DFT results

| Formula | Symmetry | Case | Functional | Remark | Result |
|---|---|---|---|---|---|
| black P | Cmce | Se on P's site | HSE06 | - | ε(+1/0) − E_v 0.16 eV |
| high-pressure clinoenstatite (MgSiO3) | C2/c | interstitial Si | HSE06 | - | ε(0/−1) − E_v 5.10 eV; E_c − ε(0/−1) 1.53 eV; ε(−1/−2) − E_v 5.93 eV; E_c − ε(−1/−2) 0.70 eV |
| wurtzite gallium nitride | P6_3mc, No. 186 | H(i)-As(N) pair | HSE06 | - | ε(+1/−1) − E_v 2.67 eV; E_c − ε(+1/−1) 0.53 eV |
| m-hafnium oxide | - | Si(Hf) defect | PBE0 | - | ε(+1/0) − E_v 1.07 eV; ε(0/−1) − E_v 5.10 eV |
| B-type scandium oxide | C2/m, No. 12 | Zn(Sc) defect, on the 4i (0.47, 0, 0.18) site | r2SCAN with HSE06 band edges | - | ε(0/−1) − E_v 1.01 eV; E_c − ε(0/−1) 4.22 eV |
| Cu2AgPS4 | I-42m, No. 121 | Cl(S) defect | r2SCAN with HSE06 band edges | - | ε(+1/0) − E_v 1.09 eV; E_c − ε(+1/0) 1.44 eV; ε(0/−1) − E_v 1.30 eV; E_c − ε(0/−1) 1.23 eV |
| ordered K1.5Na0.5ThO3 | C2/c, No. 15 | Th(Na) defect | HSE06 | further charges may be stable | ε(+3/+2) − E_v 4.26 eV; E_c − ε(+3/+2) 1.01 eV; ε(+2/0) − E_v 4.82 eV; E_c − ε(+2/0) 0.44 eV |
| La3ONS2 | C2/m | N vacancy | DD-RSH-CAM | further charges may be stable | ε(+3/+2) − E_v 1.65 eV; E_c − ε(+3/+2) 1.77 eV; ε(+2/+1) − E_v 2.62 eV; E_c − ε(+2/+1) 0.80 eV |
| ScVO8Se2 | P2_1/c, No. 14 | Vac(O) defect, on the 4e position, fractional coordinates 0.5, 0.57, 0.97 | r2SCAN with HSE06 band edges | - | ε(−1/−2) − E_v 3.55 eV; E_c − ε(−1/−2) 0.41 eV |
| NiAs-type MgTe | P63/mmc | Mg vacancy | r2SCAN+rVV10 with HSE06 band edges | - | ε(+2/−2) − E_v 0.21 eV; E_c − ε(+2/−2) 1.30 eV |
| LiSi2N3 | Cmc2_1, No. 36 | V(Si) defect | HSE06 | - | ε(−3/−4) − E_v 3.66 eV; E_c − ε(−3/−4) 2.85 eV |
| kyanite (Al2SiO5) | P-1, No. 2 | O(i) defect | r2SCAN with HSE06 band edges | - | ε(+2/+1) − E_v 0.26 eV; E_c − ε(+2/+1) 7.44 eV; ε(+1/0) − E_v 1.33 eV; E_c − ε(+1/0) 6.37 eV; ε(0/−2) − E_v 3.90 eV; E_c − ε(0/−2) 3.80 eV |
| Sr3CaO4 | Cmmm | La on Sr's site, site 4f at 0.25 0.25 0.5 | r2SCAN with HSE06 band edges | - | ε(+1/0) − E_v 4.79 eV; E_c − ε(+1/0) 0.02 eV |
| ordered BeSn0.5Ge0.5As2 | I-4, No. 82 | O(As) defect | r2SCAN with HSE06 band edges | - | ε(+1/0) − E_v 0.10 eV; E_c − ε(+1/0) 1.21 eV; ε(0/−1) − E_v 0.33 eV; E_c − ε(0/−1) 0.98 eV; ε(−1/−2) − E_v 1.05 eV; E_c − ε(−1/−2) 0.26 eV |
| aluminum tantalate | C2/m, No. 12 | Si(Al) defect | r2SCAN with HSE06 band edges | further charges may be stable | ε(+1/0) − E_v 4.97 eV; E_c − ε(+1/0) 0.77 eV |
| TiLa2O5 | Pnma, No. 62 | Ti(La) defect, 4c lattice site at (0.1, 0.25, 0.22) in reduced coordinates | DD-RSH-CAM | - | ε(+1/0) − E_v 3.98 eV; E_c − ε(+1/0) 2.79 eV |
| β-gallium oxide | - | Zn(Ga)-C(O) pair | HSE06 | - | ε(+3/0) − E_v 2.93 eV; E_c − ε(+3/0) 1.25 eV; ε(0/−1) − E_v 3.05 eV; E_c − ε(0/−1) 1.13 eV; ε(−1/−2) − E_v 4.12 eV; E_c − ε(−1/−2) 0.06 eV |
| Sn3Ba4O10 | I4/mmm, No. 139 | H(i) defect | HSE06 | - | ε(+1/0) − E_v 3.11 eV; E_c − ε(+1/0) 0.01 eV |
| LaCN2Cl | P2_1/m, No. 11 | Pr(La) defect | r2SCAN with HSE06 band edges | further charges may be stable; 4f levels left out | ε(0/−2) − E_v 4.34 eV; E_c − ε(0/−2) 0.32 eV |
| LN-type zinc metastannate | - | F(O) defect | HSE06 | - | ε(+1/0) − E_v 3.13 eV; E_c − ε(+1/0) 0.01 eV |
| a-Y2O3 | - | Na(i) defect, mean of the individual site values | HSE06 | this method failed its lab check; a learned potential made the glass; the carrier often lies away from the defect | ε(+1/0) − E_v 4.65 eV; E_c − ε(+1/0) 0.54 eV |
| theta-alumina | - | Si(Al)-N(O) pair | HSE06 | - | ε(+2/+1) − E_v 0.48 eV; E_c − ε(+2/+1) 6.09 eV; ε(+1/0) − E_v 1.65 eV; E_c − ε(+1/0) 4.92 eV |
| high-temperature WLa2O6 | - | V(La) defect, site at 0 0.04 0, multiplicity 2, Wyckoff letter a | r2SCAN with HSE06 band edges | further charges may be stable | ε(0/−1) − E_v 1.57 eV; E_c − ε(0/−1) 2.77 eV; ε(−1/−3) − E_v 1.61 eV; E_c − ε(−1/−3) 2.73 eV |
| dehydroxylated pyrophyllite (Al2Si4O11) | - | P(Si) defect, on the 2i (0.23, 0.51, 0.7) site | r2SCAN+rVV10 with HSE06 band edges | - | ε(+1/−1) − E_v 4.50 eV; E_c − ε(+1/−1) 1.62 eV |
| ScSb3Te6 | R-3m, No. 166 | V(Sb) defect | r2SCAN+rVV10 with HSE06 band edges | - | ε(+1/−3) − E_v 0.36 eV; E_c − ε(+1/−3) 0.62 eV |
| strontium gallium tantalate | I4/m, No. 87 | V(O) defect, on the 4e position, fractional coordinates 0, 0, 0.25 | DD-RSH-CAM | further charges may be stable | ε(+2/+1) − E_v 4.41 eV; E_c − ε(+2/+1) 2.57 eV; ε(+1/0) − E_v 4.42 eV; E_c − ε(+1/0) 2.55 eV; ε(0/−1) − E_v 5.56 eV; E_c − ε(0/−1) 1.41 eV |
| gittinsite (ZrCaSi2O7) | - | Ca(Zr) defect | r2SCAN with HSE06 band edges | - | ε(−1/−2) − E_v 2.29 eV; E_c − ε(−1/−2) 4.30 eV |
| ordered LiTa0.25Nb0.75O3 | R3, No. 146 | Cr(Li) defect, site at 0 0 0.5, multiplicity 3, Wyckoff letter a | DD-RSH-CAM | further charges may be stable | ε(+2/+1) − E_v 5.05 eV |
| pyrochlore thulium titanate | - | Mg(Tm) defect | DD-RSH-CAM | 4f levels left out | ε(0/−1) − E_v 1.39 eV; E_c − ε(0/−1) 4.06 eV |
| Si2CN4 | Aea2, No. 41 | P(Si) defect | HSE06 | - | ε(+1/−1) − E_v 3.82 eV; E_c − ε(+1/−1) 1.97 eV |
| hexagonal gallium(III) sulfide | P6_1, No. 169 | S(Ga) defect, site at 0.02 0.36 0.66, multiplicity 6, Wyckoff letter a | DD-RSH-CAM | further charges may be stable | ε(+2/+1) − E_v 0.08 eV; E_c − ε(+2/+1) 3.43 eV; ε(+1/−1) − E_v 1.43 eV; E_c − ε(+1/−1) 2.08 eV; ε(−1/−2) − E_v 2.33 eV; E_c − ε(−1/−2) 1.18 eV |
| a-Ta2O5 | - | Ce(Ta) defect, mean of the individual site values | HSE06 | this method failed its lab check; a learned potential made the glass | ε(0/−1) − E_v 1.03 eV; E_c − ε(0/−1) 3.85 eV; ε(−1/−2) − E_v 3.26 eV; E_c − ε(−1/−2) 1.62 eV |